| Formula | Space group | System | Method | Remark | Result |
|---|---|---|---|---|---|
| Y3Co13B2 | P6/mmm | - | r2SCAN+SOC | - | spin magnetisation 0.88 T |
| SrCa8Sb6 | R-3 | - | r2SCAN+SOC | - | electrical conductivity per relaxation time σ/τ of the undoped material at 900 K 0.0032 ×10¹⁸ per Ω m s |
| NdFe4Al8 | I4/mmm | (101) surface, ending in Al over NdFe2Al2 | r2SCAN | - | workfunction 3.89 eV |
| Ag2GeS3 | Cmc21 | - | r2SCAN | - | Froehlich coupling parameter of the electron polaron 0.408; electron polaron binding energy 12 meV; electron polaron effective mass 0.19 m₀; Fröhlich α (holes) 0.940; polaronic binding energy of a hole 28 meV; polaron mass for holes 1.1 m₀ |
| K2NpSbTe4 | P2/m | - | r2SCAN+rVV10 | - | heat of formation -1.01 eV per atom |
| NiRu3Cu8 | P-3m1 | - | r2SCAN | - | heat of formation 0.15 eV per atom |
| BaBi4Cu3O12 | Im-3 | - | r2SCAN+U | - | η of the EFG at Cu 0.29; Cu quadrupolar coupling constant C_Q (absolute value) 39.5 MHz; highest Cu NQR frequency 20.0 MHz; EFG tensor eigenvalue V_zz for O -10.5 ×10²¹ V/m²; η of the EFG at O 0.58; O quadrupolar coupling constant C_Q (absolute value) 6.49 MHz |
| Sc4Co | P-1 | - | r2SCAN | - | calculated bandgap energy 0.00 eV |
| Cs3In2Cl9 | R-3c | neutral In vacancy, In-rich | r2SCAN+rVV10 | - | unrelaxed E_form 9.00 eV; ΔM_tot 1 Bohr magnetons |
| BaNd2Ti3O10 | Cmcm | - | HSE06 | 4f levels left out | calculated E_g^dir 3.66 eV |
| CsScO2 | I-42d | - | r2SCAN | - | m* of holes parallel to the (001) plane 2.0 m₀; hole effective mass along the c axis 2.9 m₀ |
| ZrBr2I2 | P-1 | neutral Cu interstitial, 30-atom cell | r2SCAN+rVV10 | - | calculated widest band gap in the vicinity of the Fermi level 1.526 eV; calculated gap between the highest occupied and lowest unoccupied levels 0.513 eV |
| B2Cl4 | Pbca | - | HSE06 | - | calculated E_g^dir 4.00 eV; calculated band gap including spin-orbit coupling 4.00 eV |
| RbNaAlF6 | P312 | - | r2SCAN | - | heat of formation -3.01 eV per atom |
| Sr3CaSe4 | Cmmm | temp. 300 K | r2SCAN+rVV10 | - | grain-interior phonon thermal conductivity parallel to a at 100 nm grain size 5.6 W m-1 K-1; lattice thermal conductivity along the b axis within a single 100 nm grain 5.1 W m-1 K-1; intragrain lattice thermal conductivity along c for a grain size of 100 nm 6.1 W m-1 K-1 |
| HoPdBi | F-43m | (100)-oriented surface, terminated by a half-occupied layer of Pd, with HoBi beneath | r2SCAN | - | surface energy 1.05 J/m^2 |